Calculations on AlSiCN in P3m1, trigonal with RPA on RPBE's orbitals, for r2SCAN's lowest face yield a surface energy by the RPA of 2.72 J/m².

With RPA on RPBE's orbitals, for r2SCAN's lowest face, we obtain for rocksalt MgSe a surface energy by the RPA of 0.48 J/m².